monoclinic ZrMgNa2S4 (space group No. 10)
functional: HSE
computed smallest valence-to-conduction band separation at the same k-point: 1.99 eV
computed SOC-corrected band gap: 1.97 eV

trigonal KSbTeO6 (space group No. 163)
functional: the RPA on formation and cohesion (on r2SCAN's orbitals)
formation energy from exact exchange plus RPA correlation (EXX+RPA): -1.52 eV/atom

glaserite-type MoTl2O4
functional: Meep, on r2SCAN+rVV10 with the gap of HSE06
efficiency η of a metalens zone (λ = 532 nm): 44.1 %

I41/a BaMoO4(001) on Ibam Na3AgO2(001)
functional: r2SCAN+rVV10 with HSE06 band edges
valence band lineup (film measured from the substrate): -2.77 eV
conduction band lineup (film measured from the substrate): 0.46 eV

monoclinic Ni4TiHf2As4 (space group No. 6)
functional: r²SCAN
⟨V_Bader⟩(Hf): 13.2 Å^3
⟨V_Bader⟩(Ti): 10.2 Å^3
⟨V_Bader⟩(Ni): 12.8 Å^3
⟨V_Bader⟩(As): 20.1 Å^3

hexagonal LiTcO4·3H2O (space group No. 186)
functional: r2SCAN+rVV10 and r2SCAN
Raman shift Δν̃ of the most intense peak: 3611 cm-1
% of total integrated Raman intensity in the dominant peak: 19
Raman scattering efficiency S of the strongest mode: 160 ×10⁻⁹ per cm per sr
Raman efficiency summed over all modes: 840 ×10⁻⁹ per cm per sr
mean optical dielectric constant: 2.76

NaUO3 (space group R3c)
functional: HSE
computed smallest valence-to-conduction band separation at the same k-point: 3.81 eV

orthorhombic CuK2As (space group No. 63)
functional: r2SCAN+rVV10
remark: without LO-TO splitting
ω_max(Γ): 283 cm-1

PbCl2-type EuCl2
functional: r2SCAN+rVV10
average on-site harmonic force constant for europium: 75 N/m
average on-site harmonic force constant for chlorine: 61 N/m

monoclinic SnHf3O8 (space group No. 3), aluminum dopant on a hafnium site (Al_Hf), Wyckoff 1c, x = 0.5, y = 0.5, z = 0
functional: r2SCAN with HSE06 band edges
acceptor ionization energy (1-/0): 1.49 eV
acceptor level (1-/0) below Ec: 4.02 eV

tetragonal ScYGe (space group No. 139)
functional: r²SCAN
single-crystal elastic constant C11: 133 GPa
single-crystal elastic constant C12: 46.6 GPa
single-crystal elastic constant C13: 37.8 GPa
single-crystal elastic constant C33: 181 GPa
single-crystal elastic constant C44: 50.8 GPa
single-crystal elastic constant C66: 66.6 GPa

monoclinic Zn2Sr3P4 (space group No. 12)
functional: HSE06 with spin–orbit coupling
intrinsic Seebeck coefficient at room temperature: 28 μV K⁻¹
intrinsic Seebeck coefficient at 600 K: 15 μV K⁻¹
intrinsic Seebeck coefficient at 900 K: 5 μV K⁻¹

tetragonal AlPd2ScSr (space group No. 119)
functional: r²SCAN
reflectivity (450 nm): 43 %
reflectivity (550 nm): 50 %
reflectivity (633 nm): 55 %
reflectivity (650 nm): 55 %

La3Tl (space group Pm-3m)
functional: r²SCAN
Curie temperature: 107 K
mean-field ordering temperature: 148 K
Weiss temperature: 148 K
spin wave (SW) bandwidth WSW: 395 meV

orthorhombic GaAlSe3 (space group No. 25), (2+2) SL
functional: r2SCAN+D4
volume per atom: 25 Å³/atom

tetragonal SnPb4Se3Te2 (space group No. 107), +2% biaxial strain parallel to (001)
functional: HSE
out-of-plane strain ε⊥ for the (001) orientation: -0.425 %

tetragonal AlHg2CuS4 (space group No. 82)
functional: r²SCAN
minimum optical phonon frequency ω_min at the Γ point (imaginary modes negative): 36.41 cm-1

triclinic Bi3AsO4F4 (space group No. 1)
functional: SevenNet-0+D3(BJ) (machine-learned potential)
volume per atom: 17 Å³/atom

Rh5Co (space group P-3m1)
functional: MACE-MPA-0 (machine-learned potential)
heat of formation: 0.0 eV/atom

film of α-Pt2Si(112) on cubic BP(110)
functional: r2SCAN+rVV10
minimum distance across the interface d_min: 2.25 Å
interface dipole Δ: 0.206 eV

B-V2O5 (space group C2/c)
functional: r²SCAN
single-crystal elastic constant C44: 41.8 GPa
single-crystal elastic constant C55: 69.2 GPa
single-crystal elastic constant C66: 73.0 GPa
single-crystal elastic constant C15: -38.2 GPa
single-crystal elastic constant C25: -0.5 GPa
single-crystal elastic constant C35: -14.5 GPa

Fe2Co3 (space group R-3m)
functional: r²SCAN
single-crystal elastic constant C11: 375 GPa
single-crystal elastic constant C12: 117 GPa
single-crystal elastic constant C13: 100 GPa
single-crystal elastic constant C33: 403 GPa
single-crystal elastic constant C44: 105 GPa
single-crystal elastic constant C14: -35.6 GPa

monoclinic Hg3S2Te (space group No. 9), (010) slab, 6.5 Å thick
functional: HSEsol
surface electron affinity (EA): 4.2 eV

tetragonal RbCsGeBr4 (space group No. 107)
functional: r2SCAN+rVV10 shifted to the HSE06 gap
computed optical absorption onset relative to Eg: 0.00 eV
linear absorption coefficient (direct transitions, 589 nm): 11 per μm
maximum theoretical PV efficiency for a 0.5-micrometer-thick absorber (direct absorption only): 30.0 %

trigonal PtSe2(0001)/monoclinic Cu2GeS3(010) stack
functional: r2SCAN+rVV10 with HSE06 band edges
remark: this method failed a lab check: a barrier's change between two metals on one substrate
barrier height ΦBn: 0.41 eV
barrier height ΦBp: 0.82 eV

orthorhombic AlAuEu (space group No. 62)
functional: r²SCAN
maximum spin moment within an atomic sphere: 6.80 μB
energy of the lowest competing magnetic order relative to the lowest altermagnetic order: -8.0 meV per magnetic atom

rhombohedral GaInMn2O6 (space group No. 146)
functional: r2SCAN+U
density of states effective mass for electrons: 3.1 mₑ
conduction-band effective DOS at room temperature: 1.4e+20 per cm³
energy difference from the first conduction band to the next with the same spin: 0.42 eV
energy distance to the bottom of the conduction band of opposite spin: 1.24 eV
effective mass of holes: 1.5 mₑ
density of states effective mass of holes: 2.5 mₑ

rhombohedral CoTeO3 (space group No. 148)
functional: r2SCAN+U+rVV10
max. atomic moment: 2.60 μB
saturation magnetization: 0.00 T
magnetic energy difference ΔE = E_other − EFM (lowest-energy other order): -5.9 meV per magnetic atom

α-NaFeO2-type HfSrN2, electrons
functional: r2SCAN with spin–orbit coupling
remark: The undoped crystal's own electrons and holes change the coefficient by 10 μV/K or more up to 10¹⁸ per cm³ at 600 K and up to 10¹⁹ at 900 K, and the second set's often at heavier doping and lower temperature too. Those values hang on the gap, and on giving electrons and holes the same relaxation time. r2SCAN usually makes a gap too narrow. HSE06 gives these bands a gap of 1.13 eV
900 K Seebeck coefficient when doped to 1e+18 carriers per cubic centimeter: -280 μV K⁻¹
900 K Seebeck coefficient when doped to 1e+19 carriers per cubic centimeter: -384 μV K⁻¹
900 K Seebeck coefficient when doped to 1e+20 carriers per cubic centimeter: -217 μV K⁻¹
900 K Seebeck coefficient when doped to 1e+21 carriers per cubic centimeter: -74 μV K⁻¹

rhombohedral GeSbTe3 (space group No. 148)
functional: r2SCAN with spin–orbit coupling
remark: The undoped crystal's own electrons and holes change the coefficient by 10 μV/K or more up to 10¹⁸ per cm³ at 300 K, up to 10¹⁹ at 600 K and up to 10²⁰ at 900 K, and the second set's often at heavier doping and lower temperature too. Those values, of which some even have their sign reversed, hang on the gap, and on giving electrons and holes the same relaxation time. r2SCAN usually makes a gap too narrow. HSE06 gives these bands a gap of 0.34 eV
thermoelectric power of the undoped crystal parallel to the a axis at room temperature: -285 μV K⁻¹
thermoelectric power of the undoped crystal parallel to the a axis at 600 K: -137 μV K⁻¹
thermoelectric power of the undoped crystal parallel to the a axis at 900 K: -97 μV K⁻¹
undoped c-axis Seebeck coefficient at room temperature: 56 μV K⁻¹
undoped c-axis Seebeck coefficient at 600 K: 100 μV K⁻¹
undoped c-axis Seebeck coefficient at 900 K: 86 μV K⁻¹

trigonal AgSbF6 (space group No. 163)
functional: r²SCAN
in-plane (ab) hole effective mass: 30 mₑ
hole mass parallel to the c-axis: 6.4 mₑ

tetragonal CaTlNaF6 (space group No. 102)
functional: r²SCAN
average Bader charge of Na: 0.91 e
average Bader charge of Tl: 1.95 e
average Bader charge of Ca: 1.69 e
average Bader charge of F: -0.76 e